Simulation summary

Crystal, Symmetry, Functional, Remark, Net magnetic moment per formula unit [μB]
FeTeO4F, C2/c, DFT (PBE), not the ground state, 5.00
Al2Mg2Se5, "C2, #5", r2SCAN+rVV10, -, 0.00
MnTe, "P63/mmc, #194", SCAN, not the ground state; doubtful: it relaxed to a cell whose proportions differ from the given one's by over 8%, 4.94
Rh3Te4, C2/m, r2SCAN+rVV10, -, 0.00